Simulation summary

rev-vdW-DF2 run on Hg2BrI (I4mm, tetragonal) finished: unit cell volume = 270.2 Å³, number of formula units Z = 2
BEEF-vdW run on AuAg3 (Fmmm, orthorhombic) finished: cell volume = 296.9 Å³, number of formula units Z = 4
r2SCAN run on Sr2Ca3Ir2 (P-1, triclinic) finished: volume of the unit cell = 205.2 Å³, number of atoms in the cell = 7
r2SCAN run on vanadinite (Pb5V3O12Cl) finished: cell volume V (Z = 2) = 685.9 Å³
HSE06 run on CdGeBi2 (I-42d, tetragonal) finished: volume of the unit cell (Z = 4) = 556.1 Å³
LDA run on MgIrSb (F-43m) finished: unit cell volume (Z = 4) = 234.6 Å³, volume per atom = 19.55 Å³
HSE06 run on TlCdF3 (Pm-3m) finished: cell volume = 88.00 Å³, number of formula units Z = 1, volume per atom = 17.60 Å³
PBEsol run on Mo4Pd5Pt3 (C2, monoclinic) finished: conventional cell volume (Z = 2) = 351.8 Å³
HSE06 run on ZrTa2C (P63/mmc, hexagonal) finished: cell volume (Z = 2) = 129.1 Å³
PBEsol run on Ir2Ni (Immm, orthorhombic) finished: unit cell volume (6 atoms) = 77.52 Å³, volume per atom = 12.92 Å³
MACE-MPA-0 (machine-learned potential) run on V2Rh2GaAl (P-6m2, hexagonal) finished: unit-cell volume (6 atoms) = 84.49 Å³
HSE06+D3 run on Te3SeO8 (P21, monoclinic) finished: volume of the unit cell = 339.8 Å³, number of formula units Z = 2
r²SCAN+U run on CaMn2O(PO4)2 (Pnma, orthorhombic) finished: cell volume (Z = 4) = 666.4 Å³
MACE-MPA-0 (machine-learned potential) run on GaInAl2N4 (P2/m) finished: unit-cell volume = 79.96 Å³, number of atoms in the cell = 8
PET-OMat-S (machine-learned potential) run on Pb2SSe (R-3m) finished: cell volume (hexagonal axes) = 342.2 Å³, number of atoms in the cell = 12
r2SCAN run on PaH2 (Fm-3m, cubic) finished: volume of the unit cell (12 atoms) = 152.0 Å³
PBEsol run on Cu3SnSb (P21/m, monoclinic) finished: cell volume (Z = 2) = 166.5 Å³
HSE06 run on Ta2Pt9Ni (P4/mmm, tetragonal) (remark: doubtful) finished: volume of the unit cell = 181.9 Å³, number of atoms in the cell = 12
r2SCAN run on RuCoNiCu2Al5 (Amm2, orthorhombic) finished: cell volume (20 atoms) = 249.1 Å³
PET-MAD-S 1.6 (machine-learned potential) run on matlockite-type SrFBr finished: unit cell volume (6 atoms) = 132.4 Å³
r²SCAN+D3(BJ) run on MgVI4 (R-3m) finished: cell volume (hexagonal axes) = 600.6 Å³, number of atoms in the cell = 18
PBEsol run on B2 YAg finished: volume of the conventional unit cell (2 atoms) = 45.92 Å³
B3LYP run on In2VO4(AsO4) (Amm2, orthorhombic) finished: cell volume = 333.4 Å³, number of formula units Z = 2, volume per atom = 13.89 Å³
r2SCAN run on simple cubic bismuth (Pm-3m, cubic) finished: unit-cell volume (1 atom) = 34.49 Å³, volume per atom = 34.49 Å³